Calculated properties

With r2SCAN, we obtain for the (111) surface of CrUO4 (Pbcn) a surface ionization potential of 4.48 eV.
With r2SCAN, we obtain for LiYSiO4 (P21/c) an rms vibrational amplitude of lithium along a single axis at T = 298 K of 0.110 angstrom, an rms vibrational amplitude of yttrium along a single axis at T = 298 K of 0.065 angstrom, an rms vibrational amplitude of silicon along a single axis at T = 298 K of 0.064 angstrom and an rms vibrational amplitude of oxygen along a single axis at T = 298 K of 0.081 angstrom.
Calculations on La4SbAs2S (Imma) with r2SCAN+rVV10 yield a N_3p(E_F) of S in states/(eV·S atom) of 0.039.
With r2SCAN, we obtain for Th2Ni4ZnSi3 (P-4m2) a Zn NQCC (absolute value) of 5.38 MHz and a highest pure quadrupole resonance frequency of zinc of 1.61 MHz.
Calculations on Ba3Zn2In3 (Cmcm) with r2SCAN yield a shear modulus of 15.9 GPa, a Young's modulus of 40.6 GPa, a Poisson's ratio of 0.27, a density ρ of 5.65 g/cm³, a K of 29.8 GPa and a Ranganathan–Ostoja-Starzewski anisotropy index of 0.72.
With r2SCAN+rVV10, we obtain for SCl2 (P212121) a m*_h,∥c of 15 m_e, a hole mass along the b-axis of 18 m_e and a hole eff. mass (a direction) of 20 m_e.
Calculations on ordered Mg0.25Hg0.75Te (Amm2) with vdW-DF yield a volume per atom of 38.7 A^3/atom.
Calculations on V_Si in 4H-silicon carbide with HSE06 (remark: v_Si(-4) may not be converged; v_Si can rearrange into a lower defect) yield a total magnetization for charge state q = -4 of 0 μB.
Calculations on KRb2TeF (P4/mmm) with r2SCAN yield an enthalpy of formation of -1.92 eV atom⁻¹.
Calculations on holes in Hg2Cd2ZnSe5 (I-4m2) with HSE06 with spin–orbit coupling yield a highest power factor normalised by the relaxation time at 300 K of 4.9 ×10¹⁰ W/(m K² s), a highest power factor normalised by the relaxation time at 600 K of 15 ×10¹⁰ W/(m K² s) and a highest power factor normalised by the relaxation time at 900 K of 28 ×10¹⁰ W/(m K² s).
With MACE-MPA-0 (machine-learned potential), we obtain for TaRhCo (P63/mmc) ((0001) in-plane biaxial strain of +3%, no out-of-plane cell relaxation) (remark: without LO-TO splitting) an ω_max(Γ) of 211 1/cm.
Calculations on Y3RhPt2ZnIn2 (Amm2) with r2SCAN yield a C44 of 31.7 GPa, a C55 of 54.1 GPa and a C66 of 40.1 GPa.
With r2SCAN+rVV10, we obtain for Au2SiTe3 (Cc) an occupation n_5d per Au atom of 9.7, a mean energy of the filled gold 5d states measured from the valence band edge of -3.71 eV, an occupation n_3p per Si atom of 2.5, an occupation n_5s per Te atom of 1.8, a mean energy of the filled tellurium 5s states measured from the valence band edge of -11.39 eV and an occupation n_5p per Te atom of 4.3.
With r2SCAN, we obtain for MgFe2RuC (P4/mmm) a V_zz at the Mg nucleus of 1.03 ×10²¹ V/m², a η_Q(Mg) of 0.49, a Mg NQCC (absolute value) of 4.95 MHz, a highest pure quadrupole resonance frequency of magnesium of 1.42 MHz, a V_zz at the Fe nucleus of -12.3 ×10²¹ V/m² and a η_Q(Fe) of 0.53.
Calculations on Pd2AgZn (P-1) with SG4 yield a N(E) within ~0.4 eV of E_F of 0.453 states/eV per atom.
Calculations on TiP2O7 (titanium pyrophosphate) (Pc) with at 0 K, r2SCAN+rVV10 yield a largest component of the clamped Pockels tensor of 23.54 pm/V, a max. n³r^S of 130.6 pm/V and a clamped n³r/ε in the optimal direction (ε parallel to the applied field) of 18.44 pm/V.
Calculations on RuBiAs (P21/c) with r2SCAN yield a reflectivity at 450 nm of 49 %, a reflectivity at 550 nm of 48 %, a reflectivity at 633 nm of 49 % and a reflectivity at 650 nm of 49 %.
With r2SCAN+rVV10 with HSE06 band edges, we obtain for LiNbO3(11-20) with a hexagonal La(0001) overlayer (remark: this method failed a lab check: a barrier's change between two metals on one substrate) a φ_Bn of 0.44 eV and a φ_Bp of 4.60 eV.
Calculations on VFe5S8 (Pm) with PBEsol yield a N(E) within ~0.4 eV of E_F of 0.728 states/eV per atom.
With r2SCAN, we obtain for ordered Hf1.5Zr0.5O3 (Cmm2) a bulk modulus B_0 of 257 GPa.
With r2SCAN+U+rVV10, we obtain for Rb2NiMnCl6 (R-3m) a mean atoms-in-molecules (AIM) charge on Rb of 0.88 e, a mean atoms-in-molecules (AIM) charge on Ni of 1.16 e, a mean atoms-in-molecules (AIM) charge on Mn of 1.46 e and a mean atoms-in-molecules (AIM) charge on Cl of -0.73 e.
Calculations on ordered Zr4Al0.5Ga0.5 (P4/m) with r2SCAN yield a minimum optical phonon frequency ω_min at the Γ point (imaginary modes negative) of 61.72 1/cm.
With G0W0 with the Bethe-Salpeter equation (from r2SCAN), we obtain for LiBeN (P21/c) a lowest zero-momentum exciton energy E_X (G0W0/BSE) of 4.62 eV and a calculated excitonic binding energy entering the optical bandgap of 0.38 eV.
With r2SCAN with spin–orbit coupling, we obtain for Mn3Ni20P6 (Fm-3m) a spin-only saturation magnetization μ₀M_s of 0.52 T.